{"formula": "Al1 Ni1 O2", "sg": "P21/m", "xc": "r2SCAN+U", "ρ_calc [g/cm³]": 4.94, "energy relative to the most stable decomposition products [meV/atom]": 233}
{"formula": "RbMnTe2", "sg": "I-4m2", "xc": "r2SCAN with spin–orbit coupling", "orbital moment per Mn atom (M ∥ a) [Bohr magnetons]": 0.043}
{"formula": "Ge(100) contacted by TiNi", "xc": "r2SCAN with HSE06 band edges", "remark": "this method failed its lab check", "Ec − EF at the interface [eV]": 0.36, "EF − Ev at the interface [eV]": 0.29}
{"formula": "Cr1 Mn3 Te8", "sg": "R-3m", "case": "2D form, 1-layer", "xc": "HSE03", "calculated band gap Eg [eV]": 0.00}
{"formula": "Er1 Gd1 H2 I4", "sg": "P-6m2", "xc": "r2SCAN+rVV10 shifted to the HSE06 gap", "remark": "4f levels left out", "direct optical absorption onset E_onset at 1 μm⁻¹ [eV]": 4.21, "calculated absorption onset relative to the band gap [eV]": 0.55, "direct optical absorption onset E_onset at 10 μm⁻¹ [eV]": 4.71, "589 nm absorption coefficient due to k-conserving transitions [per μm]": 0.00, "theoretical maximum power conversion efficiency of a 0.5 μm thick solar cell from direct absorption [%]": 0.1}
{"formula": "ordered V3Ge0.5Si0.5", "sg": "Pm-3", "xc": "DFT-r2SCAN", "tensile strain at maximum stress [%]": 24, "[100] ideal tensile strength [GPa]": 31.9}
{"formula": "BaAg6In12", "sg": "R-3m", "xc": "DFT-r2SCAN", "avg. Bader charge (Ba) [e]": 1.31, "avg. Bader charge (Ag) [e]": -0.45, "avg. Bader charge (In) [e]": 0.12}
{"formula": "amorphous Si68H20N12 at 2.154 g/cm³", "xc": "r2SCAN+rVV10", "remark": "a learned potential made the glass; this method failed its lab check; its conductivities tend to be low", "thermal conductivity at 300 K from Allen-Feldman theory [W/m-K]": 0.609, "thermal diffusivity κ/(ρc) at 300 K [mm²/s]": 0.358}
{"formula": "Cd1 Cl8 Cu3", "sg": "C2/m", "xc": "r2SCAN+rVV10 shifted to the HSE06 gap", "calculated absorption onset relative to the band gap [eV]": 0.30, "direct optical absorption onset E_onset at 10 μm⁻¹ [eV]": 3.02, "589 nm absorption coefficient due to k-conserving transitions [per μm]": 0.00, "theoretical maximum power conversion efficiency of a 0.5 μm thick solar cell from direct absorption [%]": 9.3}
{"formula": "As3 In1 Zn4", "sg": "R-3m", "xc": "r2SCAN with spin–orbit coupling", "remark": "The undoped crystal's own electrons and holes change the coefficient by 10 μV/K or more up to 10²¹ per cm³ at 300 K, up to 10²¹ at 600 K and up to 10²¹ at 900 K, and the second set's often at heavier doping and lower temperature too. Those values, of which some even have their sign reversed, hang on the overlap, and on giving electrons and holes the same relaxation time. r2SCAN can close a real gap. HSE06 gives these bands no gap", "intrinsic carrier density at 300 K [cm^-3]": 6.5e+20, "intrinsic carrier density at 600 K [cm^-3]": 6.7e+20, "intrinsic carrier density at 900 K [cm^-3]": 7.1e+20}
{"formula": "wurtzite BeSe", "case": "under biaxial strain of +3% in the (11-20) plane", "xc": "DD-r2SCANH", "calculated band gap Eg [eV]": 4.47, "measured": "unstrained BeSe (adamantine, F-43m): band gap 4.3 eV (300 K)"}
{"formula": "Ag2 O8 Sr5", "sg": "I4/mmm", "xc": "DFT-r2SCAN", "effective mass of electrons in the (001) plane [m_0]": 0.44, "electron effective mass along c [m_0]": 3.1}
{"formula": "Hf2 N1 Zn1", "sg": "R-3m", "case": "under biaxial strain of +2.4% in the (0001) plane", "xc": "PET-OMat-S (machine-learned potential)", "remark": "without LO-TO splitting", "highest phonon wavenumber at q = 0 (without LO–TO splitting) [cm^-1]": 492}
{"formula": "alpha-ThSi2-type LaGe2", "xc": "DFT-HSE06", "lowest zone-center optical phonon frequency (negative if imaginary) [cm^-1]": 64.30}
{"formula": "Hg1 Pb2 S5 Sn2", "sg": "Cm", "case": "under biaxial strain of +0.5% in the (001) plane", "xc": "DFT-HSE06", "a-axis lattice constant [Å]": 7.397, "lattice constant b [Å]": 4.228, "cell parameter along the c axis [Å]": 16.73, "ρ_calc [g/cm³]": 6.430, "average nearest-neighbor distance ⟨dNN⟩ [Å]": 2.643, "shortest S–X distance (X in the first shell) [Å]": 2.371}
{"formula": "KTP-type KVO(PO4)", "xc": "DFT-HSE06", "calculated smallest valence-to-conduction band separation at the same k-point [eV]": 2.86}
{"formula": "Al4 O11 Pu4", "sg": "Pm", "xc": "DFT-r2SCAN", "magnitude of the Pu spin magnetic moment with spin-orbit coupling [Bohr magnetons]": 4.37}
{"formula": "As2 Mo1", "sg": "C2/m", "case": "initialized in the C2 phase", "xc": "MS0", "remark": "doubtful: it includes the strain energy of another functional's geometry", "structural energy difference relative to the C2/m form [meV/atom]": 0.01}
{"formula": "Bi2 Fr4 Hg1", "sg": "R-3m", "xc": "r2SCAN+rVV10 shifted to the HSE06 gap", "calculated absorption onset relative to the band gap [eV]": 0.84, "direct optical absorption onset E_onset at 10 μm⁻¹ [eV]": 1.95, "589 nm absorption coefficient due to k-conserving transitions [per μm]": 17, "theoretical maximum power conversion efficiency of a 0.5 μm thick solar cell from direct absorption [%]": 9.8}
{"formula": "ordered ZnS0.8Se0.2", "sg": "Imm2", "xc": "N12", "remark": "doubtful: it includes the strain energy of another functional's geometry", "enthalpy of formation [eV atom⁻¹]": -0.74}
{"formula": "Hg1 Pd1 Ta1", "sg": "P4/nmm", "case": "in the unit cell of HgHfPd", "xc": "SevenNet-l3i5 (machine-learned potential)", "lowest zone-center optical phonon frequency (negative if imaginary) [cm^-1]": 10.82}
{"formula": "Co1 Ni2", "sg": "Cm", "xc": "DFT-r2SCAN", "calculated band gap Eg [eV]": 0.00}
{"formula": "C10H13N5OS", "sg": "C2", "xc": "r2SCAN+rVV10", "valence-band separation Ev1 − Ev2 [eV]": 0.00}
{"formula": "K4 O9 Si3 Sr1", "sg": "Ama2", "xc": "DFT-r2SCAN", "remark": "has imaginary modes; without LO-TO splitting", "highest phonon wavenumber at q = 0 (without LO–TO splitting) [cm^-1]": 1070}
{"formula": "Pt3 Rh3 Ru2", "sg": "Immm", "xc": "DFT-r2SCAN", "plasma frequency [eV]": 6.75, "Fermi velocity vF (rms) [×10⁵ m/s]": 5.05, "interconnect figure of merit ρλ [×10⁻¹⁶ Ω m²]": 5.81, "lowest free-carrier plasma energy [eV]": 5.94, "plasma frequency along the direction where it is highest [eV]": 7.20, "ρ × λ (best axis) [×10⁻¹⁶ Ω m²]": 5.14}
{"formula": "Cd1 Ga1 Rh2", "sg": "P4/mmm", "xc": "DFT-r2SCAN", "unscreened Drude ħω_p [eV]": 5.43, "minimum Drude plasma frequency over polarization directions [eV]": 4.98, "lowest plasmon energy ħω_pl [eV]": 12.68, "negative of the ratio of the real to the imaginary part of the permittivity at 633 nm": 0.05, "fraction of incident sunlight absorbed by an opaque specimen [%]": 42, "T_lum (film thickness 10 nm) [%]": 25}
{"formula": "a-Al–Si–Zr–O (21.4 at.% Al, 13.3 at.% Si, 2.2 at.% Zr and 63.1 at.% O)", "xc": "r2SCAN with HSE06's shift", "remark": "a learned potential made the glass", "calculated E_Tauc [eV]": 5.570, "refractive index at 633 nm": 1.630}
{"formula": "As2Te3(100) [C2/m]/Y6WO12(10-11) [R-3] heterointerface", "xc": "r2SCAN+rVV10 with HSE06 band edges", "valence band offset (As2Te3 relative to Y6WO12) [eV]": 2.31, "conduction band offset (As2Te3 relative to Y6WO12) [eV]": -1.44}
{"formula": "Ag1 Cl6 Cs2 Ru1", "sg": "Fm-3m", "xc": "r2SCAN+rVV10", "⟨V_Bader⟩(Cs) [Å^3]": 34.3, "⟨V_Bader⟩(Ag) [Å^3]": 18.0, "⟨V_Bader⟩(Ru) [Å^3]": 13.7, "⟨V_Bader⟩(Cl) [Å^3]": 26.8}
{"formula": "N1 P1 S2 Y4", "sg": "P2/m", "xc": "DFT-r2SCAN", "S 3p PDOS per atom integrated over occupied states": 4.7, "centroid of the occupied S 3p PDOS (EF = 0) [eV]": -4.96}
{"formula": "Cl5 Mo1 O1 Rb2", "sg": "I4mm", "xc": "r2SCAN+U+rVV10", "distance to the convex hull [meV/atom]": 0.0, "ρ_calc [g/cm³]": 3.25}
{"formula": "LiO2", "sg": "Fm-3m", "xc": "DFT-PBEsol", "DOS within ~0.2 eV of EF [states/eV per atom]": 0.701, "average Fermi velocity [10⁵ m/s]": 6.073, "structural energy difference relative to the Pnnm form [meV/atom]": 947.0}